DFT-PBE run on CsO3Cl in R3m finished: volume of the conventional unit cell (hexagonal axes) = 323.4 Å³, number of formula units Z = 3
GAM run on NaLi2Nb3O6 in Cm, monoclinic finished: volume of the conventional unit cell = 253.2 Å³, number of atoms in the cell = 24
MACE-MPA-0+D3(BJ) (machine-learned potential) run on Ca3SiSe in Imma, orthorhombic finished: volume of the conventional unit cell = 585.2 Å³, number of formula units Z = 4
DFT-r2SCAN run on Cs2AlInC4O12 in P-1, triclinic finished: volume of the conventional unit cell = 283.7 Å³, number of formula units Z = 1
DFT-r2SCAN run on CsBa3Mg7Al9N16 in P1 finished: volume of the conventional unit cell (Z = 1) = 464.0 Å³
DFT-PBE run on MgSn2ZnO4 in Pmmm, orthorhombic finished: volume of the conventional unit cell = 111.6 Å³, number of atoms in the cell = 8
OFR2 run on Zr6AuSn in Pm-3 finished: volume of the conventional unit cell = 168.2 Å³, number of atoms in the cell = 8
r2SCAN+rVV10 run on TiNb2SnH2 in Ama2 finished: volume of the conventional unit cell (Z = 4) = 309.8 Å³
DFT (LDA) run on Ga2Al2As3P in Cmm2 finished: volume of the conventional unit cell = 348.2 Å³, number of atoms in the cell = 16, volume per atom = 21.76 Å³
PET-MAD-S 1.6 (machine-learned potential) run on CoSbO4 in Imma, orthorhombic finished: volume of the conventional unit cell (24 atoms) = 288.2 Å³, volume per atom = 12.01 Å³
DFT-HSE06 run on Zn2SeTe in R3m, rhombohedral finished: volume of the conventional unit cell (hexagonal axes) = 624.9 Å³, number of formula units Z = 6
PET-OMat-S (machine-learned potential) run on TiPtRu2 in P2_1/m, monoclinic finished: volume of the conventional unit cell (8 atoms) = 117.0 Å³
DFT-r2SCAN run on CaSc2Ag3 in P4/mmm finished: volume of the conventional unit cell (Z = 1) = 128.6 Å³
MACE-MPA-0 (machine-learned potential) run on Cd2InAlO5 in P6_3/mmc, hexagonal finished: volume of the conventional unit cell = 245.3 Å³, number of formula units Z = 2
PET-MAD-S 1.6 (machine-learned potential) run on BaAuGa2Al in I-4m2 finished: volume of the conventional unit cell (Z = 2) = 223.9 Å³
OFR2 run on Ta5Si in R-3m, rhombohedral finished: volume of the conventional unit cell (hexagonal axes, 18 atoms) = 313.9 Å³
PET-OMAD-S (machine-learned potential) run on YSc2AlN4 in Pm, monoclinic finished: volume of the conventional unit cell (8 atoms) = 106.9 Å³
DFT-PBEsol run on MgZnPbCrO6 in R3, rhombohedral finished: volume of the conventional unit cell (hexagonal axes) = 357.5 Å³, number of formula units Z = 3, volume per atom = 11.92 Å³
DFT-r2SCAN run on Hf3CoNiSi3 in Cmc2_1, orthorhombic finished: volume of the conventional unit cell = 480.2 Å³, number of formula units Z = 4, volume per atom = 15.01 Å³
r2SCAN+rVV10 run on B2BiAs in P-4m2 finished: volume of the conventional unit cell = 67.00 Å³, number of atoms in the cell = 4
MACE-MPA-0 (machine-learned potential) run on ZrSi3O8 in R3m, rhombohedral finished: volume of the conventional unit cell (hexagonal axes, Z = 3) = 729.4 Å³
DFT-r2SCAN run on NaLi3O4 in Cm finished: volume of the conventional unit cell = 161.1 Å³, number of formula units Z = 2
DFT-PBEsol run on In2GaF6 in C2/m finished: volume of the conventional unit cell = 260.9 Å³, number of atoms in the cell = 18
DFT-r2SCAN run on Rb3GeO3(NH2) in P-1, triclinic finished: volume of the conventional unit cell = 331.8 Å³, number of formula units Z = 2